DFT results

formula; symmetry; method; result
triclinic NaAg2NiCl6; P1; hybrid DFT (HSE06); "largest magnitude of the magnetisation integrated over one Ni-centred atomic sphere 1.70 μB; largest magnitude of the magnetisation integrated over one Ag-centred atomic sphere 0.36 μB; largest magnitude of the magnetisation integrated over one Cl-centred atomic sphere 0.17 μB"
trigonal CsNiRuCl6; P312; hybrid DFT (HSE06); "largest magnitude of the magnetisation integrated over one Ni-centred atomic sphere 1.69 μB; largest magnitude of the magnetisation integrated over one Ru-centred atomic sphere 0.74 μB"
RbMn(SO4)2; C2/m; hybrid DFT (HSE06); largest magnitude of the magnetisation integrated over one Mn-centred atomic sphere 3.42 μB
triclinic (O2)PbF5; P-1; hybrid DFT (HSE06); largest magnitude of the magnetisation integrated over one O-centred atomic sphere 0.28 μB